[r2SCAN+rVV10] C2/c Li3TaO4(001) on P42/ncm AuBr(001): work per unit area to separate the interface into two free surfaces = 0.267 J/m², minimum distance across the interface d_min = 3.20 Å, interface dipole potential = 0.297 eV
[r2SCAN+rVV10] orthorhombic Ni2Si(101)/bixbyite Dy2O3(110) (remark: this method failed a lab check: work of separation): work per unit area to separate the interface into two free surfaces = 1.60 J/m²
[r2SCAN+rVV10] tetragonal Ga2AsP(100) [zincblende (110)]/tetragonal AgAuF4(110): work per unit area to separate the interface into two free surfaces = 0.873 J/m², minimum distance across the interface d_min = 2.04 Å, interface dipole potential = 0.232 eV
[r2SCAN+rVV10] tetragonal LaCuOSe(102)/hexagonal SrAs(10-10): work per unit area to separate the interface into two free surfaces = 1.02 J/m², minimum distance across the interface d_min = 2.38 Å, interface dipole potential = 0.46 eV
[r2SCAN+rVV10] B1 MgO(100)/cubic ScN(100): work per unit area to separate the interface into two free surfaces = 0.523 J/m², minimum distance across the interface d_min = 2.45 Å, interface dipole potential = -0.359 eV
[r2SCAN+rVV10] bilayer FeBr2: energy per unit area required to separate the layers = 0.215 J/m², shear stiffness Ks = 10.3 GPa/nm, gap between the layers' outermost nuclei = 3.260 Å
[r2SCAN+rVV10] orthorhombic V2B3(111)/cubic YH2(111): work per unit area to separate the interface into two free surfaces = 2.24 J/m², minimum distance across the interface d_min = 1.82 Å, work function difference (V2B3 minus YH2) = 1.92 eV
[r2SCAN+rVV10] P-62m SrAs(10-10) on P3121 Te(10-10): work per unit area to separate the interface into two free surfaces = 0.98 J/m², minimum distance across the interface d_min = 2.68 Å, interface dipole potential = -1.90 eV
[r2SCAN+rVV10] Rh(111)/anatase-structured TiO2(001) stack (remark: this method failed a lab check: a work of adhesion's change between two substrates): reversible work per unit area to separate the interface into two free surfaces = 1.54 J/m², work of adhesion (capped at twice the metal surface energy) = 1.54 J/m², contact angle = 115 deg
[r2SCAN+rVV10] Fm-3m SrF2(111) on R3m InSe(0001), fit 2: work per unit area to separate the interface into two free surfaces = 0.205 J/m², minimum distance across the interface d_min = 3.02 Å, interface dipole potential = 0.0918 eV
[r2SCAN+rVV10] orthorhombic Rb2PtS2(013)/tetragonal AlGaAs2(100) [zincblende (110)], coincidence cell 4: work per unit area to separate the interface into two free surfaces = 0.651 J/m², minimum distance across the interface d_min = 2.34 Å, interface dipole potential = -1.48 eV
[r2SCAN+rVV10] hexagonal Tc(10-11)/cubic antiperovskite Sr3BiN(100) (remark: this method failed a lab check: work of separation): work per unit area to separate the interface into two free surfaces = 2.06 J/m²
[r2SCAN+rVV10] hexagonal Pt2Si3(0001)/body-centered cubic Mo(111): work per unit area to separate the interface into two free surfaces = 4.21 J/m², minimum distance across the interface d_min = 2.46 Å, work function difference (Pt2Si3 minus Mo) = 0.201 eV
[r2SCAN+rVV10] rutile-type IrO2(110)/hexagonal Tb(0001): work per unit area to separate the interface into two free surfaces = 5.90 J/m², minimum distance across the interface d_min = 2.17 Å, work function difference (IrO2 minus Tb) = 2.68 eV
[r2SCAN+rVV10] tetragonal Nb5Se4(100)/cubic InP(110) (remark: this method failed a lab check: work of separation): work per unit area to separate the interface into two free surfaces = 0.403 J/m²
[r2SCAN+rVV10] face-centered cubic Al(111)/hexagonal Ho(0001), coincidence cell 2: work per unit area to separate the interface into two free surfaces = 2.68 J/m², minimum distance across the interface d_min = 2.85 Å, work function difference (Al minus Ho) = 0.783 eV